Calculated properties

At the r2SCAN level, Ca4Ni4Al [C2/m] (biaxial ε∥ = +0.75%, (010) plane) shows a longest center-to-vertex distance in the Ni coordination polyhedron of 2.635 Å and a (010) out-of-plane strain of -0.472 %.